According to r2SCAN+rVV10 with HSE06 band edges, I41md TaAs(101) on Ia-3d Y3Al5O12(110) (remark: this method failed a lab check: a barrier's change between two metals on one substrate) has a ΦBn of 2.23 eV and a ΦBp of 4.02 eV.
At the r2SCAN+rVV10 with HSE06 band edges level, Pm-3m RuAl(110) on R-3m KNdTe2(10-14), fit 2 (remark: this method failed a lab check: a barrier's change between two metals on one substrate; 4f levels left out) shows a ΦBn of 0.637 eV and a ΦBp of 0.952 eV.
According to r2SCAN with HSE06 band edges, the Pd3Pb/Si(001) interface (remark: this method failed its lab check) has a ΦBn of 0.60 eV and a ΦBp of 0.52 eV.
According to r2SCAN+rVV10 with HSE06 band edges, Ni3Sn4(100) on top of WO3(001) (remark: this method failed a lab check: a barrier's change between two metals on one substrate) has a ΦBn of -0.67 eV and a ΦBp of 2.34 eV.
According to r2SCAN with hybrid band edges, a-Ge2Nb2O9 on a single-layer WSe2 substrate (remark: a learned potential made the glass; this method failed its lab check) has a ΔEc (Ge2Nb2O9 relative to WSe2) of -0.117 eV and a ΔEv (WSe2 relative to Ge2Nb2O9) of 4.583 eV.
According to r2SCAN+rVV10 with HSE06 band edges, Au(100) on top of CaS(100) (remark: this method failed a lab check: a barrier's change between two metals on one substrate) has a ΦBn of 1.46 eV and a ΦBp of 1.94 eV.
According to r2SCAN with HSE06 band edges, Rh2Ge on Ge(001) has a ΦBn of 0.669 eV and a ΦBp of -0.0163 eV.
According to r2SCAN with HSE06 band edges, the Zr3Si2/Si(001) interface, with interfacial Pt (remark: this method failed its lab check) has a ΦBn of 0.33 eV and a ΦBp of 0.79 eV.
At the r2SCAN with HSE06 band edges level, the Er3Si5/Si(001) interface, with interfacial Te (remark: this method failed its lab check; 4f levels left out) shows a ΦBn of 0.43 eV and a ΦBp of 0.69 eV.
According to r2SCAN+rVV10 with HSE06 band edges, a graphite contact to single-layer HfS2 (remark: this method failed a lab check: a barrier's change between two contacts, against spectra) has a ΦBn of 0.249 eV and a ΦBp of 1.804 eV.
At the r2SCAN+rVV10 with HSE06 band edges level, bcc W(110) on top of Gd2Sn2O7(110) (remark: this method failed a lab check: a barrier's change between two metals on one substrate; 4f levels left out) shows a ΦBn of 0.674 eV and a ΦBp of 3.88 eV.
At the r2SCAN with HSE06 band edges level, CoAl on diamond(001) (remark: this method failed its lab check) shows a ΦBn of 4.14 eV and a ΦBp of 1.15 eV.
At the r2SCAN with HSE06 band edges level, the W5Si3/GaAs(110) interface (remark: this method failed its lab check) shows a ΦBn of 0.72 eV and a ΦBp of 0.51 eV. Measurements on WSi0.6 on GaAs find a Schottky barrier for electrons of 0.7 eV (n-type, polycrystalline silicide contact).
At the r2SCAN with HSE06 band edges level, Sm on 6H-SiC(000-1) (remark: this method failed its lab check; 4f levels left out) shows a ΦBn of 1.65 eV and a ΦBp of 1.26 eV.
At the r2SCAN with HSE06 band edges level, the ZrAl3/c-BN(001) interface (remark: this method failed its lab check) shows a ΦBn of 2.88 eV and a ΦBp of 2.90 eV.
According to r2SCAN+rVV10 with HSE06 band edges, Pt(100) on top of CdCN2(01-12) (remark: this method failed a lab check: a barrier's change between two metals on one substrate) has a ΦBn of 2.46 eV and a ΦBp of 1.14 eV.
At the r2SCAN with HSE06 band edges level, the Yb3Si5/InGaP2(110) interface (remark: this method failed a lab check: a barrier's change between two contacts on one III–V crystal; this method failed a lab check: a barrier's change between two nitrides or other such compounds on Si or Ge) shows a ΦBn of 0.72 eV and a ΦBp of 1.02 eV.
According to r2SCAN with HSE06 band edges, the Ru2Si/InAs(110) interface (remark: this method failed a lab check: a barrier's change between two contacts on one III–V crystal; this method failed a lab check: a barrier's change between two nitrides or other such compounds on Si or Ge) has a ΦBn of -0.640 eV and a ΦBp of 0.889 eV.
According to r2SCAN with HSE06 band edges, the Mo2C/InAs(001) interface (remark: this method failed a lab check: a barrier's change between two contacts on one III–V crystal; this method failed a lab check: a barrier's change between two nitrides or other such compounds on Si or Ge) has a ΦBn of -0.28 eV and a ΦBp of 0.53 eV.
At the r2SCAN with HSE06 band edges level, the Nb5Te4/CdZnTe2(110) interface (remark: this method failed its lab check) shows a ΦBn of 0.78 eV and a ΦBp of 0.69 eV.
At the r2SCAN with hybrid band edges level, amorphous Ta2Zr2O9 on Ge (remark: a learned potential made the glass; this method failed its lab check) shows a ΔEc (Ta2Zr2O9 relative to Ge) of 1.91 eV and a ΔEv (Ge relative to Ta2Zr2O9) of 3.024 eV.
At the r2SCAN+rVV10 with HSE06 band edges level, Pd2B(110) on top of FeAs2(001), lattice match 3 (remark: this method failed a lab check: a barrier's change between two metals on one substrate) shows a ΦBn of 0.716 eV and a ΦBp of 0.607 eV.
According to r2SCAN with HSE06 band edges, the Pt3Zn/diamond(001) interface (remark: this method failed its lab check) has a ΦBn of 4.73 eV and a ΦBp of 0.56 eV.
At the r2SCAN+rVV10 with HSE06 band edges level, Ni(111) on Li3PO4(110) (lithiophosphate structure) shows a ΦBn of 4.94 eV.